PBEsol+DMFT gives a (010) slab of ZrCoSi (zirconium cobalt silicide) [P21/m] (d_slab = 3.8 Å) a Sommerfeld coefficient γ of 3.546 mJ/(mol K²).

PBEsol+DMFT predicts that Ni5As (nickel arsenide) [Cmmm] has a Sommerfeld coefficient γ of 29.376 mJ/(mol K²).

PBEsol+DMFT gives Ag4Co3IrTe8 (silver cobalt iridium telluride) [R-3m] (-3% biaxial strain parallel to (0001)) a Sommerfeld coefficient γ of 22.21 mJ/(mol K²).

PBEsol+DMFT gives ordered NiWSi1.5Ge0.5 [P4mm] a Sommerfeld coefficient γ of 7.304 mJ/(mol K²).

PBEsol+DMFT predicts that PdAuSn [F-43m] (on the lattice of AgAuSn) has a Sommerfeld coefficient γ of 3.390 mJ/(mol K²).

PBEsol+DMFT gives intermetallic RhSn [P63/mmc] a Sommerfeld coefficient γ of 1.806 mJ/(mol K²).

PBEsol+DMFT predicts that intermetallic PdAu2 [R-3m] has a Sommerfeld coefficient γ of 2.232 mJ/(mol K²).

PBEsol+DMFT gives Y2RuF2 [I4/mmm] a Sommerfeld coefficient γ of 2.230 mJ/(mol K²).

When CoSi (B20, P213) is measured, the Sommerfeld coefficient is 1.1 mJ/(mol K²). PBEsol+DMFT predicts that CsCl-type cobalt monosilicide (CoSi) [Pm-3m] has a Sommerfeld coefficient γ of 6.692 mJ/(mol K²).

PBEsol+DMFT gives NiPtSi2 (nickel platinum silicide) [Pmc21] a Sommerfeld coefficient γ of 2.220 mJ/(mol K²).

Experiment gives Nb (Im-3m) a Sommerfeld coefficient of 7.53 mJ/(mol K²) (bcc). PBEsol+DMFT gives body-centered cubic niobium (Nb) a Sommerfeld coefficient γ of 3.879 mJ/(mol K²).

PBEsol+DMFT gives intermetallic ScTi4In5 [P4/mmm] a Sommerfeld coefficient γ of 30.66 mJ/(mol K²).

PBEsol+DMFT gives a (001) slab of Pd2B (palladium boride) [Pnnm] (d_slab = 4.7 Å) a Sommerfeld coefficient γ of 3.084 mJ/(mol K²).

PBEsol+DMFT gives a 2D form of VPt2S4Te2 [C2/m] (2 ML) a Sommerfeld coefficient γ of 67.239 mJ/(mol K²).

PBEsol+DMFT predicts that the (110) surface of PtNi4 [I4/m] (8.0 Å film) has a Sommerfeld coefficient γ of 90.80 mJ/(mol K²).

PBEsol+DMFT predicts that HfTi2Sn [Pmmm] has a Sommerfeld coefficient γ of 10.308 mJ/(mol K²).